orthorhombic Mg$_3$CuAu$_2$ (Cmmm) by r2SCAN (remark: metallic, and in good metals electrons carry most of the heat) → bulk modulus divided by modulus of rigidity 2.48, longitudinal wave speed c$_L$ 3.90 km s⁻¹, transverse acoustic velocity 2.00 km s⁻¹, Debye velocity 2.24 km s⁻¹, Debye temperature 260 K, minimum lattice thermal conductivity 0.67 W m⁻¹ K⁻¹
monoclinic RbGdSiSe$_4$ (P2$_1$) by r2SCAN+rVV10 → energy above the convex hull 0.0 meV/atom, cohesive energy 4.40 eV atom⁻¹, D$_{calc}$ 4.85 g/cm^3
Sr2AuO2Br (R-3m) by r2SCAN+D3(BJ)-ATM → conduction-band effective mass 0.61 mₑ
tetragonal TmBi$_2$O$_4$Br (P4/mmm) by r2SCAN → 298 K rms displacement ⟨u_c²⟩^(1/2) of thulium atoms 0.087 Å, rms vibrational amplitude of thulium in a direction perpendicular to c at 298 K 0.070 Å, 298 K rms displacement ⟨u_c²⟩^(1/2) of bismuth atoms 0.076 Å, rms vibrational amplitude of bismuth in a direction perpendicular to c at 298 K 0.072 Å, 298 K rms displacement ⟨u_c²⟩^(1/2) of oxygen atoms 0.094 Å, rms vibrational amplitude of oxygen in a direction perpendicular to c at 298 K 0.079 Å
VWCr3 (Cmcm) by r2SCAN → electric field gradient V$_{zz}$ at V 0.45 ×10²¹ V/m², EFG asymmetry (V) 0.07, unsigned quadrupole coupling constant (QCC) of V 0.566 MHz, position of the highest-frequency peak in the vanadium NQR spectrum 0.121 MHz, electric field gradient V$_{zz}$ at W 1.88 ×10²¹ V/m², EFG asymmetry (W) 0.14
YScAg2Sn2 (P3m1), (0001) surface, ending in half a plane of Y over Sn and, on the other side, ending in half a plane of Y over Ag by r2SCAN → average surface energy 1.33 J/m2, average tensile surface stress (τ$_{11}$ + τ$_{22}$)/2 -0.6 N/m
hexagonal Zr$_2$Ru$_{12}$P$_7$ (P$\bar{6}$) by r2SCAN → intensity reflection coefficient at 450 nm 53 %, intensity reflection coefficient at 550 nm 54 %, intensity reflection coefficient at 633 nm 55 %, intensity reflection coefficient at 650 nm 56 %
monoclinic AgMn$_5$Br$_{12}$ (C2/m) by HSE06 → theoretical band-gap energy 0.75 eV